Computed values

Calculations on rhombohedral bismuth indium selenide (BiInSe3) (R3m) with HSE06 with spin-orbit coupling yield a valley splitting Δ_v of the valence band edge at the HSE06 level of 0.000 meV and an offset of the smallest direct gap above the band gap from the HSE06 hybrid functional with spin-orbit interaction of 0.06 eV.